We ran r2SCAN+rVV10 on Y$_{4}$BiP$_{2}$ (Cmcm, no. 63) and found that its centre of gravity of the occupied P 3p states with respect to the Fermi energy is -3.21 eV.

When KTl$_{3}$Mn$_{2}$Cl$_{9}$ (P-3m1, no. 164) is calculated with r2SCAN+U+rVV10, the centre of gravity of the occupied Mn 3d states with respect to the Fermi energy is -3.69 eV, the Cl 3p orbital occupancy per atom is 5.5 and the centre of gravity of the occupied Cl 3p states with respect to the Fermi energy is -2.45 eV.